Calculated properties

## SmVO4 (space group I41/amd)
r²SCAN results
remark: 4f moments left out
net spin moment: 0.00 μB/atom

## Os7U4B6 (space group Im-3m, cubic)
r²SCAN results
net spin moment: 0.16 μB/atom